LiSc4Co2 (space group No. 166) by PBEsol+DMFT -> electronic heat capacity coefficient 16.758 mJ/(mol K²)